Computed values

We ran DFT-r2SCAN on CrTa5S4 (Aem2) and found that its unit-cell volume is 704.4 Å³ and its number of atoms in the cell is 40.

We ran DFT-r2SCAN on Pt2Ta (No. 139) and found that its unit-cell volume is 96.93 Å³, its number of atoms in the cell is 6 and its volume per atom is 16.15 Å³.

When L12 TiPt3 (Pm-3m) is calculated with PET-OMat-S (machine-learned potential), the unit-cell volume is 61.40 Å³ and the number of atoms in the cell is 4.

We ran DFT-r2SCAN on YRuPO (P4/nmm) and found that its unit-cell volume (8 atoms) is 124.7 Å³.

We ran DFT-PBEsol on Pt3Si (Pnma) and found that its unit-cell volume is 233.6 Å³ and its number of atoms in the cell is 16.

When HfMo3CN3 (No. 99) is calculated with MS1, the unit-cell volume is 84.95 Å³ and the number of atoms in the cell is 8.

We ran DFT-PBE on Al6As5P (No. 157) and found that its unit-cell volume (12 atoms) is 277.3 Å³.

When Co9WTa2 (No. 160) is calculated with MACE-MPA-0 (machine-learned potential), the unit-cell volume (hexagonal axes) is 431.8 Å³ and the number of formula units Z is 3.

When zinc blende gallium arsenide is calculated with MS2, the unit-cell volume (Z = 4) is 183.8 Å³.

We ran DFT-r2SCAN on Ga22ZnZrAs24 (No. 119) and found that its unit-cell volume is 2208 Å³, its number of formula units Z is 2 and its volume per atom is 23.00 Å³.

When PtAg4 (No. 166) is calculated with DFT-PBEsol, the unit-cell volume (hexagonal axes, Z = 3) is 242.3 Å³.

We ran DFT-r2SCAN on Sc5YN6 (No. 12) and found that its unit-cell volume is 286.6 Å³ and its number of formula units Z is 2.